Ga3Al2P5 (R3m); r2SCAN; lowest Γ-point phonon frequency excluding acoustic modes (imaginary reported as negative): 60.11 cm⁻¹; mean phonon thermal conductivity κph at a temperature of 300 K: 48.59 W/(m·K); in-plane (⊥ c) lattice thermal conductivity at 300 K: 56.24 W/(m·K); average κL at 300 K (isotopically pure): 49.98 W/(m·K)
Ni3Pt4 (R3, no. 146); r2SCAN; main component Vzz of the EFG tensor at Ni: 1.62 ×10²¹ V/m²; EFG asymmetry (Ni): 0.36; Ni NQCC (absolute value): 6.35 MHz; highest zero-field quadrupole resonance frequency of the Ni nuclei: 3.24 MHz
murdochite-type Mg6MnO8; r2SCAN+U; VB1–VB2 splitting in the spin channel of the VBM: 0.00 eV
MgGa2Se4 (magnesium gallium selenide) (R-3m, no. 166); rev-vdW-DF2 (remark: without LO-TO splitting); highest Γ-point phonon frequency: 310 cm⁻¹